DFT results

We ran MACE-MPA-0 (machine-learned potential) on LiGaGeSe4 (space group I-4) and found that its lowest Γ-point phonon frequency excluding acoustic modes (imaginary reported as negative) is 64.41 cm-1.
We ran r2SCAN+D3(BJ) on TaNb2ZrS8 (space group P-6m2) and found that its cell volume per atom is 20.2 A^3/atom.
When SrZnSi (space group P6_3/mmc) is calculated with TM, the cell volume per atom is 23.2 A^3/atom.
We ran r2SCAN+rVV10 on a chemically disordered alloy of Mo(S0.628O0.372)2 (space group R3m) and found that its mean Mo–S NN distance is 2.39 Å and its mean Mo–O NN distance is 2.05 Å.
We ran HSE06 on ordered LaCuAl0.5In0.5Ga2 (space group Pmm2) and found that its cell volume per atom is 20.1 A^3/atom.
When K3CrPu3S8 (space group R-3m) is calculated with r2SCAN+rVV10, the Cr spin moment magnitude (with SOC) is 2.90 μB, the Pu spin moment magnitude (with SOC) is 4.32 μB and the total spin magnetization with SOC is 16.56 μB per formula unit.
When C14H10AgN5O3S2 (space group P2/c) is calculated with r2SCAN+rVV10, the ρ is 2.10 g/cm³.
When ordered In0.125Ga0.875As (space group R3m) is calculated with HSE06, the calculated energy band gap is 0.91 eV.
When FeTiTe (space group F-43m) is calculated with r2SCAN (remark: signs depend on the cell's orientation), the piezoelectric coefficient e14 is 1.81 C m⁻².
When ZnPt(CN)4 (102) (space group P4_2/mcm) (outermost layer N (out of CN), subsurface C (out of CN) and CN, from the bulk band edges) is calculated with HSE06, the conduction band minimum below the vacuum level is 2.69 eV.
We ran r2SCAN on Ba2Au2Zn (space group C2/m) ((001)-plane biaxial strain: -1.6%) and found that its maximum distance from Ba to its first-shell neighbors is 3.620 Å and its perpendicular strain ε⊥ along the (001) normal is 2.266 %.
When Sc3Ir3Ge2B (space group P-62m) is calculated with r2SCAN, the Ge quadrupolar coupling magnitude is 11.7 MHz, the highest pure quadrupole resonance frequency of germanium is 1.95 MHz and the η of the EFG at B is 0.00.
We ran r2SCAN+rVV10 on C4H10ONBr (space group P2_1/c) and found that its magnetic moment per atom is 0.00 μB per atom.
We ran r2SCAN shifted to the HSE06 gap on BaY2Si2S8 (space group Cc) and found that its direct absorption edge (α = 1 μm⁻¹) is 3.87 eV, its calculated blueshift of the absorption onset from the bandgap is 0.03 eV, its direct absorption edge (α = 10 μm⁻¹) is 4.29 eV, its absorption coefficient at 589 nm from direct transitions is 0.00 per μm and its ideal solar cell efficiency for a 0.5 μm thick absorber with direct absorption only is 0.1 %.
When CsIF6 (space group R-3m) is calculated with EV93, the calculated energy band gap is 4.24 eV.
When TiTa2NbC4 (space group P2/m) is calculated with r2SCAN, the spectral width of the indefinite-permittivity range is 0.00 eV and the mean imaginary part of the interband dielectric function from 800 to 2500 nm is 12.
When Ni2IrPt (space group P4/mmm) is calculated with r2SCAN, the elastic shear modulus is 115 GPa, the Young's modulus E is 301 GPa, the Poisson's coefficient ν is 0.30, the ρ is 16.4 g/cm³, the bulk modulus B is 254 GPa and the universal anisotropy factor AU is 0.47.
When Mg3Ag4 (space group I4/mmm) is calculated with r2SCAN, the Fermi-level density of states is 0.27 per eV per atom.
When Sn5Sb6 (space group P4/nmm) is calculated with r2SCAN, the calculated energy band gap is 0.00 eV.
When YAgSe2 (space group P212121) is calculated with r2SCAN, the wavenumber ν̃ of the most intense IR line is 147 cm-1, the IR intensity of the most intense mode is 336 km/mol, the combined IR intensity of all vibrational modes is 1134 km/mol and the highest polar LO phonon frequency is 229 cm-1.
When the interface of β-Al0.25In0.25Ga1.5O3 with β-(Al0.375Ga0.625)2O3 (substrate: β-(Al0.375Ga0.625)2O3(010)) is calculated with a dielectric-dependent hybrid + spin-orbit coupling (remark: this method failed a lab check: barrier for holes), the valence band offset ΔEv (positive if lower in β-(Al0.375Ga0.625)2O3) is 0.040 eV.
We ran r2SCAN+rVV10 on HfV2Mn (space group Immm) and found that its N(E) within ~0.4 eV of EF is 0.972 states/eV per atom.
We ran MN15 on ordered Na0.5Li0.5NbS2 (space group P-3m1) and found that its calculated energy band gap is 2.42 eV.
When zinc substituting for magnesium in tetragonal MgF2 (optimal growth conditions for forming the defect) is calculated with r2SCAN with HSE06 band edges, the formation energy at the VBM for charge state +1 is -2.02 eV, the formation energy at the VBM for charge state -1 is 9.47 eV and the formation energy at the VBM for charge state -2 is 18.56 eV.
We ran r2SCAN on Sb-121 Mossbauer data on Hf3Ni4Sb4 (space group I-42m) and found that its average isomer shift relative to InSb is 2.37 mm/s.
We ran PBE0 on gallium substituting for zirconium next to an oxygen monovacancy in monoclinic ZrO2 and found that its transition level ε(2+/+) measured from the VBM is 0.86 eV, its transition level ε(+/−) measured from the VBM is 4.12 eV, its transition level ε(−/2−) measured from the VBM is 5.45 eV and its transition level ε(2−/3−) measured from the VBM is 5.57 eV.
When Sc5Co4Ga (space group P4/mmm) is calculated with r2SCAN, the elastic shear modulus is 63.4 GPa, the Young's modulus E is 156 GPa, the Poisson's coefficient ν is 0.23, the ρ is 5.43 g/cm³, the bulk modulus B is 95.2 GPa and the universal anisotropy factor AU is 0.02.
We ran r2SCAN + spin-orbit coupling on PbInClF2 (space group P21/m) and found that its r2SCAN gap with SOC is 2.42 eV.
When YMoB4 (space group Pbam) is calculated with r2SCAN, the elastic shear modulus is 200 GPa and the Young's modulus E is 460 GPa.
We ran r2SCAN with HSE06 band edges on fluorine substituting for oxygen in La2Zr2O7 (space group C2/m) (2c site (0, 0, 0.5), most favorable growth conditions for this defect) (remark: further charges may be stable) and found that its formation energy at the VBM for charge state +1 is -3.74 eV, its formation energy at the VBM for charge state 0 is 1.17 eV and its formation energy at the VBM for charge state -1 is 6.32 eV.
When electrons in AgZnGaSe3 (space group Cm) is calculated with HSE06 + spin-orbit coupling, the S (600 K, doping 1e+18 cm⁻³) is -323 μV K⁻¹, the S (600 K, doping 1e+19 cm⁻³) is -146 μV K⁻¹ and the S (600 K, doping 1e+20 cm⁻³) is -47 μV K⁻¹.
When YRhF6 (space group R-3) is calculated with r2SCAN, the bulk modulus B0 is 17 GPa.